With full matrix elements in PBEsol, on HSE06's bands, we obtain for tetragonal Cs$_2$HgO$_2$ (No. 139) (carriers: electrons) an electron mobility from full matrix elements of 7 cm²/(V s). Calculations on RbAuTe2 (P4/mbm) with full matrix elements in PBEsol, on HSE06's bands yield an electron mobility from full matrix elements of 14 cm²/(V s).